Simulation summary

Compound; Space group; Case; Theory; Wavenumber below which vibrational modes carry 50% of the heat current [cm^-1]; Wavenumber below which vibrational modes carry 90% of the heat current [cm^-1]
Sr2CoInO5; Cmc21; at 600 K; r2SCAN+U; 61; 232
Cs2Sn2O3; Pnma; at 300 K; r2SCAN+rVV10; 28; 203
AsP3; Cm; at 600 K; r2SCAN+rVV10; 80; 157
L12 TiIr3; -; at 600 K; r2SCAN; 84; 152
orthorhombic GdMn2O5; -; at 600 K; r2SCAN+U; 65; 197
Zr5Ge4; P41212; at 300 K; r2SCAN; 59; 142
rhombohedral Li3Fe2(PO4)3; -; at 600 K; r2SCAN+U; 66; 189
Nd2Cu2O5; Pbam; at 300 K; r2SCAN; 63; 290
Mn3Ga2O8; C2/m; at 300 K; r2SCAN+U; 76; 217
CaZrGeO5; P-1; at 300 K; r2SCAN; 77; 490
Pb2CdTeO6; C2/c; at 300 K; r2SCAN; 35; 242
Y2NBr2Cl; C2/m; at 600 K; r2SCAN+rVV10; 49; 168
AlN; F-43m; at 300 K; r2SCAN; 233; 402
CaZnSiO4·H2O; Cc; at 300 K; r2SCAN; 66; 143
PtVO4; I41md; at 300 K; r2SCAN; 79; 172
HfV2F8; C2/m; at 600 K; r2SCAN+U; 52; 189
alpha-Sm2S3; Pnma; at 300 K; r2SCAN; 49; 124
Cu2O; Pn-3m; at 300 K; r2SCAN; 143; 311
La2CuAlS5; Cmc21; at 600 K; r2SCAN; 50; 169
LaAl(PO4)2; P-3; at 600 K; r2SCAN; 183; 548
epsilon-FeSi-type NiSi; -; at 300 K; r2SCAN; 87; 160
LiMgAsO4; Pnma; at 300 K; r2SCAN; 65; 159
NbO; Pm-3m; at 600 K; r2SCAN; 155; 250
GdAlO3 perovskite; Pnma; at 600 K; r2SCAN; 71; 457